Calculated properties

Q: What does hybrid DFT (HSE06) give for orthorhombic Na3BaSr2Sb2As [#38]?
A: The calculated smallest valence-to-conduction band separation at the same k-point is 1.58 eV, the calculated electronic band gap E_g with SOC included is 1.48 eV and the calculated smallest direct gap including spin–orbit coupling (SOC) is 1.48 eV.

Q: What does r2SCAN+rVV10 give for Tl2TeCl6 [Fm-3m]?
A: The rigidity modulus is 10.5 GPa, the tensile modulus is 27.3 GPa, the ν is 0.30, the density ρ is 4.97 g/cm^3, the bulk modulus B is 22.8 GPa and the Ranganathan–Ostoja-Starzewski anisotropy index is 0.27.

Q: What does r2SCAN+rVV10 give for rhombohedral CoSc7I12 [#148]?
A: The effective mass of holes in the a–b plane is 8.5 m_0 and the c-axis hole effective mass is 3.4 m_0.

Task: estimate the AM05 result for rhombohedral NbSeSH [#160] (-4.5% uniaxial deformation along [11-20]).
Answer: calculated band-gap energy 1.4 eV

Q: What does r2SCAN+rVV10 give for tetragonal BaIn4Bi2 [#136]?
A: The N(E_F) with SOC is 0.43 per eV per atom.

Task: estimate the linear response in r2SCAN result for monoclinic LiTi2S4 [#12].
Answer: electron-phonon interaction constant λ 0.40

Task: estimate the DFT (r2SCAN) result for hexagonal Zr5Al3C (0001) [#193] (Zr3Al3-terminated, with Zr2C beneath and, on the other side, Zr2C-terminated, with Zr3Al3 beneath).
Answer: γ_avg 1.98 J/m2 and tensile surface stress averaged over both faces and all in-plane directions 0.2 N/m

Task: estimate the HSE06+D3 result for tetragonal ordered AgIn0.5Ga0.5Se2 [#82].
Answer: mean atomic volume 25 Å³/atom

Task: estimate the r2SCAN, Reuss's bound at 300 K result for orthorhombic NiGe.
Answer: r2SCAN Reuss-averaged bulk modulus at 300 K 138.3 GPa

Q: What does DFT (r2SCAN) give for tetragonal YbRu2Si2 [#139]?
A: The real part of the relative permittivity at 633 nm is 1.7 and the ε″(633 nm) is 15.

Q: What does r2SCAN+rVV10 with HSE06 band edges give for Pbcm TlF(100) on Fm-3m Cs2PbCl6(100)?
A: The valence-band edge of the film above that of the substrate is 0.85 eV and the conduction-band edge of the film above that of the substrate is 1.92 eV.

Task: estimate the DFT (r2SCAN) result for orthorhombic MnSnSb [#69].
Answer: reflectance at 450 nm 62 %, reflectance at 550 nm 64 %, reflectance at 633 nm 68 % and reflectance at 650 nm 68 %